{"formula": "trigonal ordered HfSnS2.5Se1.5", "sg": "P3m1", "case": "neutral Hf_i, 48-site supercell", "xc": "PBEsol", "remark": "doubtful", "net spin magnetisation per cell [μ_B]": 0.357, "largest local spin magnetic moment μ_spin [μ_B]": 0.049}
{"formula": "K2NiF4-type ZrBa2O4", "case": "Si_O (next to 1 Zr), 1-in-20 replacement", "xc": "TM", "net spin magnetisation per cell [μ_B]": 2, "largest local spin magnetic moment μ_spin [μ_B]": 0.461}